B3N2P (No. 42) by rev-vdW-DF2 (remark: doubtful: the gap is so narrow that the bands may be inverted) -> directionally averaged hole effective mass (harmonic mean) 0.459 m_e
Rb3Np2ZrS6 (No. 12) by r2SCAN+rVV10 -> density of states at the Fermi level with spin-orbit coupling 0.31 per eV per atom
TiGeNOF9 (No. 198) by r2SCAN meta-GGA -> formation energy -2.5 eV/atom
Li4Mn3Ti2O10 (No. 2) by r2SCAN+U -> calculated density 3.88 g cm⁻³, energy above the convex hull of competing phases 86 meV per atom
Y4Fe4B3C (No. 107) by PET-OMat-S (machine-learned potential) (remark: doubtful: it relaxed to a cell whose proportions differ from the given one's by over 8%) -> bulk elastic modulus 61 GPa
silver aluminum selenide (No. 84), hole transport by r2SCAN+SOC -> maximum PF/τ at 300 K 7.6 ×10¹⁰ W/(m K² s), maximum PF/τ at 600 K 18 ×10¹⁰ W/(m K² s), maximum PF/τ at 900 K 26 ×10¹⁰ W/(m K² s)
Sc2NbB6 (No. 191) by HSE06 hybrid DFT -> density of states within about 0.4 eV of the Fermi energy 0.135 states/eV per atom
YRu3Si2(21-31) (No. 191) by DFT (PBEsol) -> surface formation energy 2.1 J/m2
SbSe (No. 11) by HSE06 hybrid DFT -> calculated smallest valence-to-conduction band separation at the same k-point 0.64 eV
Na4Cu(P3O9)2·4H2O (P-1) by r2SCAN meta-GGA -> formation energy -1.9 eV/atom
BaMn2FeH8 (P-3) by r2SCAN meta-GGA -> Mn quadrupolar coupling constant CQ (absolute value) 0.605 MHz, max. NQR freq. (Mn) 0.182 MHz, electric field gradient Vzz at Fe -1.91 ×10²¹ V/m², electric field gradient asymmetry η at the iron nucleus 0.00
Ba2Bi2O2Se3 (No. 12), absolute temperature 300 K by r2SCAN+rVV10 -> a-axis lattice thermal conductivity 1.1 W m⁻¹ K⁻¹, κL along b 2.5 W m⁻¹ K⁻¹, κL along c 1.1 W m⁻¹ K⁻¹
TiHfZn4 (No. 216), using the TiNbZn4 cell parameters by HSE06 hybrid DFT -> calculated energy band gap 0.0 eV
Pd2Pt7CuSb2 (Cmmm) by r2SCAN meta-GGA -> electric field gradient Vzz at Pd -7.97 ×10²¹ V/m², electric field gradient asymmetry η at the palladium nucleus 0.03, Pd quadrupolar coupling constant CQ (absolute value) 127 MHz, max. NQR freq. (Pd) 38.1 MHz, electric field gradient Vzz at Cu 1.19 ×10²¹ V/m², electric field gradient asymmetry η at the copper nucleus 0.47
La2Pd4GaP3 (No. 115) by r2SCAN meta-GGA -> average volume of lanthanum atoms by Bader partitioning 20.7 Å^3, average volume of palladium atoms by Bader partitioning 18.1 Å^3, average volume of gallium atoms by Bader partitioning 14.7 Å^3, average volume of phosphorus atoms by Bader partitioning 18.0 Å^3
MoFeCo6 (No. 123) by r2SCAN+SOC -> spin magnetization μ₀M 1.29 T